* BaMgO2 [P4/mmm, #123]: MACE-MPA-0 (machine-learned potential) (remark: doubtful: the cell and its end members may not have kept one structure) alloy formation enthalpy from the Fm-3m parent compounds MgO and BaO 596.9 meV per atom